DFT results

a learned potential, on a structure that the potential relaxed and DFT didn't gives Ni2Pd9ZnSe2 in P4/mmm a MLIP-relaxed volume (no DFT relaxation) of 14.92 Å3/atom, a MLIP formation energy (MLIP-relaxed structure, no DFT relaxation) of -0.220 eV/atom and a machine-learned force field energy above the hull of competing phases (MLFF-optimised geometry, not optimised by DFT) of 47 meV atom⁻¹.